| Crystal | Space group | Theory | Remark | Electron effective mass m* [m_0] |
|---|---|---|---|---|
| AgCrO4 | P21/c | r2SCAN+rVV10 | - | 1.90 |
| cubic Rn | Fm3̄m | HSE06+D3 | - | 0.37 |
| tetragonal Nb₂Rh₂GaBi | I4̄2d | r²SCAN | - | 0.31 |
| NaLi2WO3F3 | R3 | r²SCAN | - | 5.07 |
| AgNi(SO4)2 | P-1 | r2SCAN+U | - | 12.00 |
| In2SnCl2Br2 | C2/m | r2SCAN+rVV10 | - | 0.51 |
| triclinic C₁₅H₁₇N₃ | P1̄ | r2SCAN+rVV10 | - | 4.30 |
| melilite-type Ba₂CuGe₂O₇ | - | GGA-PBEsol | doubtful: the gap is so narrow that the bands may be inverted | 1.33 |